First-principles data

Task: estimate the optB88-vdW result for cubic LuNi$_{4}$Ga (F$\bar{4}$3m).
Answer: volume of the conventional unit cell (Z = 4) 322.5 Å³ and volume per atom 13.44 Å³

Task: estimate the rMS-RPBEl result for monoclinic MoIn (P2$_{1}$/m).
Answer: volume of the conventional unit cell (Z = 2) 74.24 Å³ and volume per atom 18.56 Å³

Q: What does PBEsol give for wurtzite cadmium selenide?
A: The volume of the conventional unit cell is 112.5 Å³ and the number of formula units Z is 2.

Task: estimate the PBEsol result for rhombohedral AuGaNBr (R3m).
Answer: volume of the conventional unit cell (hexagonal axes) 208.0 Å³ and number of formula units Z 3

Task: estimate the PBE+D3(BJ) result for 1T-SnSSe.
Answer: volume of the conventional unit cell 71.95 Å³, number of formula units Z 1 and volume per atom 23.98 Å³

Task: estimate the LDA result for orthorhombic SrAg$_{3}$ (Pnma).
Answer: volume of the conventional unit cell (Z = 4) 343.9 Å³

Task: estimate the PET-MAD-S 1.6 (machine-learned potential) result for monoclinic YCuTeS (Cm).
Answer: volume of the conventional unit cell 384.8 Å³, number of atoms in the cell 16 and volume per atom 24.05 Å³

Task: estimate the PET-MAD-S 1.6 (machine-learned potential) result for monoclinic Sn$_{2}$TiPtS$_{4}$Te$_{4}$ (Cm).
Answer: volume of the conventional unit cell 635.3 Å³, number of atoms in the cell 24 and volume per atom 26.47 Å³

Task: estimate the r2SCAN+D4 result for tetragonal Sc$_{3}$SeS (P4/nmm).
Answer: volume of the conventional unit cell 205.0 Å³ and number of atoms in the cell 10

Task: estimate the r2SCAN+rVV10 result for orthorhombic In$_{2}$GeS$_{5}$ (Pmmn).
Answer: volume of the conventional unit cell 359.0 Å³ and number of atoms in the cell 16

Q: What does PBEsol give for tetragonal Mo$_{6}$SnPb (P4/mmm)?
A: The volume of the conventional unit cell is 133.0 Å³ and the number of formula units Z is 1.

Task: estimate the r²SCAN result for Lu6VSb2 (P-6).
Answer: volume of the conventional unit cell 233.8 Å³ and number of atoms in the cell 9

Task: estimate the r2SCAN+D3 result for triclinic (C$_{3}$H$_{4}$N$_{2}$)(C$_{2}$N$_{2}$S$_{4}$) (P1).
Answer: volume of the conventional unit cell 259.2 Å³ and number of formula units Z 1

Q: What does r²SCAN give for orthorhombic NiGeO$_{4}$ (Cmmm)?
A: The volume of the conventional unit cell is 107.6 Å³ and the number of atoms in the cell is 12.

Task: estimate the r²SCAN result for tetragonal BaYbFe$_{4}$O$_{7}$ (I$\bar{4}$).
Answer: volume of the conventional unit cell (26 atoms) 352.1 Å³

Q: What does HSE06 give for La4IrRh3Au2 (Cm)?
A: The volume of the conventional unit cell is 466.2 Å³ and the number of formula units Z is 2.

Q: What does r²SCAN give for orthorhombic SO$_{2}$ (sulfur dioxide) (Ama2) (remark: doubtful: it relaxed to a cell whose proportions differ from the given one's by over 8%)?
A: The volume of the conventional unit cell (12 atoms) is 164.9 Å³.

Q: What does HSE06 give for tetragonal IrAlCu$_{2}$ (P4mm)?
A: The volume of the conventional unit cell (Z = 1) is 51.19 Å³ and the volume per atom is 12.80 Å³.

Q: What does GAM give for tetragonal Mn$_{2}$Pd$_{5}$Cu (I4/mmm)?
A: The volume of the conventional unit cell is 250.6 Å³ and the number of atoms in the cell is 16.

Task: estimate the r2SCAN+D3(BJ) result for monoclinic TaWS$_{2}$Te$_{2}$ (Cm).
Answer: volume of the conventional unit cell 264.0 Å³ and number of atoms in the cell 12

Q: What does HISS give for VPd7 (Fm-3m)?
A: The volume of the conventional unit cell is 487.3 Å³ and the number of atoms in the cell is 32.

Task: estimate the r²SCAN result for trigonal InIrO (P$\bar{3}$).
Answer: volume of the conventional unit cell (72 atoms) 1058 Å³ and volume per atom 14.70 Å³

Task: estimate the MACE-MPA-0 (machine-learned potential) result for orthorhombic PdAg$_{2}$O (Cmcm).
Answer: volume of the conventional unit cell 247.4 Å³ and number of formula units Z 4

Task: estimate the MACE-MPA-0 (machine-learned potential) result for NaSbO3 (Pm-3m).
Answer: volume of the conventional unit cell 62.35 Å³ and number of formula units Z 1

Task: estimate the PET-MAD-S 1.6 (machine-learned potential) result for MgCdSe2 (R3m).
Answer: volume of the conventional unit cell (hexagonal axes) 330.4 Å³ and number of atoms in the cell 12

Q: What does r2SCAN+U+rVV10 give for tetragonal NiFe$_{2}$Cl$_{6}$ (I$\bar{4}$2d)?
A: The volume of the conventional unit cell (Z = 8) is 1517 Å³.

Q: What does PBEsol give for rhombohedral Li$_{4}$CdN$_{2}$ (R$\bar{3}$m)?
A: The volume of the conventional unit cell (hexagonal axes, Z = 3) is 228.5 Å³ and the volume per atom is 10.88 Å³.

Task: estimate the LDA result for Mg3ZnO2S2 (C2).
Answer: volume of the conventional unit cell 250.9 Å³ and number of formula units Z 2

Q: What does LDA give for body-centered cubic gold?
A: The volume of the conventional unit cell (2 atoms) is 33.64 Å³.

Task: estimate the MACE-MPA-0+D3(BJ) (machine-learned potential) result for rhombohedral Y$_{2}$BiSbO$_{6}$ (R3).
Answer: volume of the conventional unit cell (hexagonal axes) 492.9 Å³ and number of formula units Z 3

Task: estimate the r²SCAN result for orthorhombic MgTi$_{36}$InSi$_{16}$N$_{18}$ (Amm2).
Answer: volume of the conventional unit cell 1788 Å³ and number of atoms in the cell 144

Q: What does r²SCAN give for Co13Ge3 (Pm-3m)?
A: The volume of the conventional unit cell is 180.6 Å³ and the number of formula units Z is 1.